## YbFe4Ge2 in P42/mnm
r²SCAN results
lightness in the CIE L*a*b* color space: 76
redness (a*): 2
CIELAB b*: 5

## In8Mg4Ni3 in P-4m2, No. 115
r²SCAN results
lightness in the CIE L*a*b* color space: 88
redness (a*): 2
CIELAB b*: 0.00
C* (CIELAB color): 2

## BaLaNi2Sb2 in P-3m1, No. 164
r2SCAN+rVV10 results
lightness in the CIE L*a*b* color space: 63
redness (a*): 10
CIELAB b*: 6
C* (CIELAB color): 12

## AlSrY in Cmcm, No. 63
r²SCAN results
lightness in the CIE L*a*b* color space: 77
redness (a*): -2
CIELAB b*: 5
C* (CIELAB color): 5

## Ag2Ca6Zn in Fmmm, No. 69
r²SCAN results
lightness in the CIE L*a*b* color space: 89
redness (a*): -2
CIELAB b*: 20
C* (CIELAB color): 21

## Ag3AuLa4 in Pm, No. 6
r²SCAN results
lightness in the CIE L*a*b* color space: 79
redness (a*): 3
CIELAB b*: 11
C* (CIELAB color): 11

## Mo2Rh9Pd in P4/mmm
r²SCAN results
lightness in the CIE L*a*b* color space: 89
redness (a*): 1
CIELAB b*: 0.00
C* (CIELAB color): 1

## PaH2Te in Pmmn
r²SCAN results
lightness in the CIE L*a*b* color space: 69
redness (a*): -1
CIELAB b*: -5
C* (CIELAB color): 5

## CaPt in P6_3/mmc, No. 194
r²SCAN results
lightness in the CIE L*a*b* color space: 63
redness (a*): 12
CIELAB b*: -3
C* (CIELAB color): 12

## La4BiSe2S in Imma
r2SCAN+rVV10 results
lightness in the CIE L*a*b* color space: 56
redness (a*): -7
CIELAB b*: -6
C* (CIELAB color): 9

## Ag5PdSc6 in Cmmm, No. 65
r²SCAN results
lightness in the CIE L*a*b* color space: 66
redness (a*): 13
CIELAB b*: 2
C* (CIELAB color): 13

## HoRu2Si2 in I4/mmm, No. 139
r²SCAN results
lightness in the CIE L*a*b* color space: 74
redness (a*): -3
CIELAB b*: 7
C* (CIELAB color): 8

## As2GeZn in P-4m2, No. 115
r²SCAN results
lightness in the CIE L*a*b* color space: 64
redness (a*): 1
CIELAB b*: -3
C* (CIELAB color): 3

## K3Ag2Br7 in I4/mmm
r2SCAN+rVV10 results
lightness in the CIE L*a*b* color space: 33
redness (a*): 31
CIELAB b*: 28
C* (CIELAB color): 42

## Ga6Ni5Ru in Cmmm, No. 65
r²SCAN results
lightness in the CIE L*a*b* color space: 73
redness (a*): 4
CIELAB b*: 4
C* (CIELAB color): 6

## Au2BaY in P4/mmm, No. 123
r²SCAN results
lightness in the CIE L*a*b* color space: 66
redness (a*): 9
CIELAB b*: -7
C* (CIELAB color): 12